Simulation summary

[N12] Ba2CaMoO6 (C2/m): unit-cell volume = 288.9 Å³, number of formula units Z = 2
[PET-MAD-S 1.6 (machine-learned potential)] ordered Sc0.75Al0.25N (R-3m): unit-cell volume (hexagonal axes) = 252.1 Å³, number of atoms in the cell = 24
[PBEsol] Cu2Mn (Pnma): unit-cell volume (Z = 4) = 141.3 Å³
[r2SCAN] fcc Cu: unit-cell volume = 45.60 Å³, number of atoms in the cell = 4
[PBEsol] Fe3MnNi3Pt (Cm) (remark: not the ground state): unit-cell volume = 183.4 Å³, number of atoms in the cell = 16
[SevenNet-0+D3(BJ) (machine-learned potential)] MgO6Sr2Te (C2/m): unit-cell volume = 251.6 Å³, number of atoms in the cell = 20
[r2SCAN+U+rVV10] CuMn2O6 (P-31m): unit-cell volume = 84.06 Å³, number of formula units Z = 1, volume per atom = 9.340 Å³
[rigid-ion Morse (force field)] Ca3O5Si (P-43m): unit-cell volume = 125.7 Å³, number of formula units Z = 1, volume per atom = 13.96 Å³
[r2SCAN] BCsO6Si2 (I41/acd): unit-cell volume (Z = 16) = 2205 Å³
[GFN1-xTB (tight binding)] ordered W0.75Mo0.25S0.75Se1.25 (Cm): unit-cell volume (24 atoms) = 438.9 Å³, volume per atom = 18.29 Å³
[r2SCAN] BaNb2O6Sr (P4/mmm): unit-cell volume = 134.6 Å³, number of formula units Z = 1
[r2SCAN+U+rVV10] CdCl6Mn2 (C2/m): unit-cell volume = 423.2 Å³, number of atoms in the cell = 18, volume per atom = 23.51 Å³
[PBE] CGe3 (P63mc): unit-cell volume (Z = 2) = 141.4 Å³
[r2SCAN] Cl2MgZn (C2/m) (remark: doubtful: it relaxed to a cell whose proportions differ from the given one's by over 8%): unit-cell volume = 213.1 Å³, number of formula units Z = 2
[PBEsol] AlNi2In (P63/mmc): unit-cell volume = 112.0 Å³, number of formula units Z = 2
[r2SCAN] BaP2Pt2Ra (P21): unit-cell volume (Z = 2) = 290.9 Å³